Task: estimate the TPSS result for HfTiZnIn (space group P4mm).
Answer: calculated band gap 0.00 eV

Q: What does r2SCAN meta-GGA give for Rh2Sn on GaAs(110)?
A: The specific interfacial energy is 0.58 J/m².

Task: estimate the r²SCAN-L result for the (001) surface of VP4 (space group C2/m) (4.9 Å film).
Answer: electron work function 5.37 eV

Q: What does r2SCAN meta-GGA give for Ag8OF6 (space group R-3)?
A: The 11 component of the elastic stiffness tensor in Voigt notation is 87.4 GPa, the 12 component of the elastic stiffness tensor in Voigt notation is 77.6 GPa, the 13 component of the elastic stiffness tensor in Voigt notation is 68.9 GPa, the 33 component of the elastic stiffness tensor in Voigt notation is 93.5 GPa, the 44 component of the elastic stiffness tensor in Voigt notation is 5.6 GPa and the 14 component of the elastic stiffness tensor in Voigt notation is 2.2 GPa.

Task: estimate the r²SCAN with HSE06 band edges result for O vacancy in PbZrO3 (space group Pbam) (site 4e at 0 0 0.3) (remark: further charges may be stable).
Answer: zero-phonon line for hole capture in charge state 0 2.65 eV, Franck-Condon shift d_FC for capture of a hole by a center of charge 0 0.80 eV, average phonon energy for hole capture in charge state 0 41 meV, classical activation energy for non-radiative capture of a hole by the defect with charge 0 1.06 eV, emission maximum assuming radiative hole capture by a center of charge 0 1.85 eV and 300 K emission peak width (FWHM) for capture of a VBM hole by the 0 charge state 0.52 eV

Task: estimate the r2SCAN meta-GGA result for Al4Pd2Sc3 (space group C2/m, No. 12).
Answer: 46 component of the elastic stiffness tensor in Voigt notation -7.7 GPa

Q: What does rVV10 give for PtSn2S4Se2 (space group C2/m, No. 12) ((100) in-plane biaxial strain of +1%) (remark: without LO-TO splitting)?
A: The highest optical phonon frequency at Γ is 298 cm-1.

Task: estimate the r2SCAN meta-GGA result for Li3As (space group P6_3/mmc, No. 194).
Answer: m_e* (∥ ab) 0.36 m0 and electron m* (∥ c) 0.24 m0

Q: What does r²SCAN+rVV10 give for C10H10N8Ni (space group P-1, No. 2)?
A: The E_above_hull is 283 meV per atom, the E_coh is 4.86 eV/atom and the density is 1.68 g/cm³.

Task: estimate the r2SCAN meta-GGA result for Sc2SrO4 (space group Cmcm, No. 63) (T = 600 K).
Answer: force from third-order IFCs as % of that from second-order IFCs at classical thermal displacements 20, four-phonon share of heat-carrying phonon scattering in per cent 10 and percentage of lattice thermal conductivity from wave-like tunnelling 15

Task: estimate the r²SCAN+rVV10 result for PdCsCl3 (space group Ibam, No. 72).
Answer: average self-force constant of Cs 29 N/m, average self-force constant of Pd 227 N/m and average self-force constant of Cl 89 N/m

Task: estimate the HISS result for N_{i}^{0} in AlGa6InN8 (space group P3m1, No. 156) (calculated in a cell of 48 atoms).
Answer: calculated largest spacing between adjacent energy levels near the Fermi level 2.069 eV, calculated HOMO-LUMO gap 2.069 eV, net spin magnetisation per cell 1 Bohr magnetons and maximum site-projected spin moment 0.346 Bohr magnetons

Q: What does PBEsol+DMFT give for Bi2CuRuO6 (space group R3, No. 146) (external pressure of 2 GPa) (remark: not the ground state)?
A: The max. long-lived d moment (PM state) is 1.589 Bohr magnetons and the largest instantaneous d-electron local moment is 1.976 Bohr magnetons.

Task: estimate the HSE06 hybrid DFT result for CaMn4Se8 (space group R-3m).
Answer: calculated E_g (one spin channel) 2.13 eV

Task: estimate the GGA-PBEsol result for CdCu2SiTe4 (space group Ama2, No. 40) (shear strain of +6.75% between the [100] and [010] directions) (remark: doubtful: the gap is so narrow that the bands may be inverted).
Answer: electron band mass 0.07 m0

Q: What does r2SCAN meta-GGA give for SnRhSbO6 (space group P4_2nm, No. 102)?
A: The calculated direct band gap with SOC is 1.34 eV.

Q: What does r²SCAN+rVV10 give for C8H10ClN3O (space group P-1, No. 2)?
A: The G is 4.3 GPa, the elastic modulus (E) is 11.8 GPa, the Poisson's ratio is 0.36, the density is 1.47 g/cm³, the bulk modulus B is 13.4 GPa and the elastic anisotropy index Aᵁ is 6.8.

Q: What does HSE06 hybrid DFT give for O_{P} in SnZnP14 (space group Pnma, No. 62) (Wyckoff position 8d at (0.14, 0.05, 0.12))?
A: The charge-state transition level (+1/-1) referenced to the VBM is 1.29 eV and the charge-state transition level (+1/-1) under the CBM is 0.59 eV.

Task: estimate the r2SCAN meta-GGA result for Al2CS (space group I-42d, No. 122).
Answer: net spin moment 0.00 Bohr magnetons per atom

Task: estimate the r2SCAN meta-GGA result for SrPdSn (space group Pnma).
Answer: G 24.2 GPa, elastic modulus (E) 64.4 GPa, Poisson's ratio 0.33, density 6.98 g/cm³, bulk modulus B 62.9 GPa and elastic anisotropy index Aᵁ 0.80

Q: What does r2SCAN meta-GGA give for AgCrSe2 (space group P-3m1)?
A: The 4d orbital population per Ag atom (occupied states) is 9.9, the occupied Ag 4d band center relative to the valence band maximum is -3.82 eV, the 3d orbital population per Cr atom (occupied states) is 4.7, the occupied Cr 3d band center relative to the valence band maximum is -2.38 eV, the 4p orbital population per Se atom (occupied states) is 4.7 and the occupied Se 4p band center relative to the valence band maximum is -3.29 eV.

Q: What does r2SCAN meta-GGA give for monoclinic Ga2O3 (T = 300 K)?
A: The median mean free path (MFP) of heat-conducting phonons is 72 nm, the median group velocity v_g of the heat carriers is 3.7 km/s and the median lifetime of heat-carrying phonons is 18 ps.

Task: estimate the r²SCAN+rVV10 result for tetragonal copper tungsten sulfide (001) on cubic sodium chloride (100).
Answer: work of separation (WoS) 0.259 J/m², shortest nearest-neighbour distance across the interface 2.99 Å and dipole potential step across the interface -0.0474 eV

Task: estimate the r2SCAN meta-GGA result for BiAg5Sc6 (space group Immm, No. 71).
Answer: color coordinate L* 70, color coordinate a* 1, CIELAB b* 2 and chroma in the CIE L*a*b* colour space 2

Q: What does HSEsol give for In_{Hf} in a sheet of HfSHBr (1/9 substitution) (remark: doubtful)?
A: The net spin magnetisation per cell is 1 Bohr magnetons.

Q: What does r2SCAN meta-GGA give for γ-UO3 (space group I4_1/amd, No. 141)?
A: The m_h* (ab plane) is 14 m0 and the c-axis hole effective mass is 23 m0.

Task: estimate the r²SCAN+rVV10 and r²SCAN result for La(H2PO2)3·H2O (space group P-1, No. 2).
Answer: electron Fröhlich parameter α_e 5.79, Frohlich coupling strength for holes 15.0 and averaged LO-phonon energy E_LO 47 meV

Q: What does r²SCAN+rVV10 with HSE06 band edges give for the tin (100)/barium fluoride (111) (fluorite structure) interface?
A: The electron injection barrier is 3.52 eV.

Q: What does r²SCAN + SOC give for free carriers (electrons) in BiLaO3 (space group R-3, No. 148)?
A: The (PF/τ)_max (300 K) is 9.7 ×10¹⁰ W/(m K² s), the (PF/τ)_max (600 K) is 22 ×10¹⁰ W/(m K² s) and the (PF/τ)_max (900 K) is 31 ×10¹⁰ W/(m K² s).

Task: estimate the LDA+SOC result for matlockite-type BaFCl (space group P4/nmm).
Answer: calculated band gap 5.05 eV

Task: estimate the GGA-PBEsol result for Li2MgGeS4 (space group I-42m, No. 121).
Answer: E_f -1.04 eV/atom

Task: estimate the r²SCAN+rVV10 result for HfSc2MnSe6 (space group C2/m, No. 12).
Answer: density 5.62 g/cm³, energy relative to the most stable decomposition products 17 meV per atom and E_coh 5.10 eV/atom